InCu3AuAg (space group P-3m1), ordered, space group P-3m1, 0% unlike pairs; AM05; D(E) averaged from about 0.4 eV below to about 0.4 eV above EF 0.292 states/eV per atom
WS2(0001)/SnNb2O6(100) interface; r2SCAN+rVV10; interface separation energy 0.22 J m⁻²; shortest interatomic distance across the interface 3.42 Å; interfacial dipole shift 0.12 eV
Hf3Cd4B4 (space group R-3m), (0001) surface; RPBE (remark: on (0001), next to Cd); RPBE energy of H2 fragments coadsorbed on neighboring sites 1.21 eV
ZnPb3Se3Te (space group R3m), lattice fixed to that of Pb3CdSe3Te; DFT (PBEsol) (remark: doubtful: the cell's symmetry or starting geometry may have kept it from a lower structure); frequency of the lowest Γ-point optical mode (negative values denote imaginary frequencies) -37.63 cm^-1
Bi2Ti (space group Fddd); r2SCAN meta-GGA; principal component of the electric field gradient at the titanium site -3.43 ×10²¹ V/m²; quadrupole asymmetry parameter for titanium 0.23; Ti quadrupolar coupling constant CQ (absolute value) 20.5 MHz; max. NQR freq. (Ti) 4.37 MHz
Co6ScP4 (space group P-6m2); r2SCAN meta-GGA; largest on-site spin moment (sphere-integrated) 0.75 μ_B
Ta(110)/Ba3V2O8(01-12) interface; r2SCAN+rVV10 (remark: this method failed a lab check: work of separation); interface separation energy 1.35 J m⁻²
K3Au3Sb2 (space group R-3m), Ba on K's site, site 6c at 0 0 0.42, in the growth that favours it most; r2SCAN+rVV10 with HSE06 band edges (remark: further charges may be stable); defect formation energy at mid-gap 0.46 eV
Co3B7O13Cl (space group R3c); r2SCAN+U; volume 9.2 Å3/atom
NiLu2Ge6 (space group C2/m); r2SCAN meta-GGA; ΔHf -0.52 eV/atom
Mn3FeNi2 (space group P4/mmm), -1.5% biaxial strain in the (110) plane; r2SCAN meta-GGA (remark: without LO-TO splitting); maximum zone-center phonon frequency (no LO-TO splitting) 321 cm^-1
Ni2MgO4 (space group I41/amd); r2SCAN+U; principal component of the electric field gradient at the magnesium site -0.59 ×10²¹ V/m²; quadrupole asymmetry parameter for magnesium 0.00; Mg quadrupolar coupling constant CQ (absolute value) 2.82 MHz; max. NQR freq. (Mg) 0.845 MHz; principal component of the electric field gradient at the nickel site -4.79 ×10²¹ V/m²; quadrupole asymmetry parameter for nickel 0.31
trigonal SiO2(10-10)/hexagonal GaN(10-10) interface; r2SCAN+rVV10; shortest interatomic distance across the interface 1.78 Å
KRbAs3 (space group Fmmm); r2SCAN+rVV10 shifted to the HSE06 gap; refractive index in the long-wavelength limit 2.86; high-frequency dielectric constant 8.17; long-wavelength birefringence 1.160; birefringence Δn at 589 nm 1.760; direct optical absorption onset E_onset at 1 μm⁻¹ 0.86 eV
Al19CrO30 (space group P1); r2SCAN+U; depth of the other spin channel's band edge below the valence band maximum 1.05 eV; opposite-spin conduction band edge above the CBM 0.47 eV
RuMg6O8 (space group Fm-3m); r2SCAN meta-GGA; bulk modulus B 145 GPa
CaSr6Ba12 (space group R-3); r2SCAN meta-GGA; number of electrons in occupied 5p states per Ba atom 6.0; band center ε_5p − EF of occupied Ba states -14.81 eV
Sc4As3Te (space group P63/mmc); r2SCAN meta-GGA; 3d-projected local density of states at the Fermi level per eV per scandium atom 0.41; 4s-projected local density of states at the Fermi level per eV per arsenic atom 0.001; 4p-projected local density of states at the Fermi level per eV per arsenic atom 0.035; 5s-projected local density of states at the Fermi level per eV per tellurium atom 0.002; 5p-projected local density of states at the Fermi level per eV per tellurium atom 0.026
Fe2FrF6 (space group I41/amd); r2SCAN with spin–orbit coupling; orbital moment of Fe for c-axis magnetisation 0.052 μ_B; orbital magnetic moment of iron with spins along the b axis 0.025 μ_B
SnRu4Zr3 (space group R-3m); r2SCAN meta-GGA; average net Bader charge per Zr atom 1.62 e; average net Bader charge per Ru atom -1.26 e; average net Bader charge per Sn atom 0.21 e
ZnIrNiBa (space group R3m); r2SCAN meta-GGA; C_abs/V of a small sphere in water (400–700 nm) 16 μm²/μm³; C_abs/V of a small sphere in water (700–1350 nm) 5.2 μm²/μm³
Ir5Rh4Co (space group P4/mmm), Ag substituting for Ir (site 2 of 3), 20% Ag; PBEsol+DMFT; largest lasting magnetic moment of any d shell in the paramagnetic regime 0.930 μ_B; highest instantaneous on-site magnetic moment of the d electrons 1.711 μ_B
Co2Sc3Si4 (space group C2/m), (010) surface plane, 5.8 Å thick layer; DFT-LDA; D(E) averaged from about 0.2 eV below to about 0.2 eV above EF 0.880 states/eV per atom
Mo3Ti3Ge2Si (space group P-62m), -2% axial strain in the [0001] direction; PBEsol+DMFT; largest lasting magnetic moment of any d shell in the paramagnetic regime 0.146 μ_B; highest instantaneous on-site magnetic moment of the d electrons 1.750 μ_B; quasiparticle mass renormalization 1.141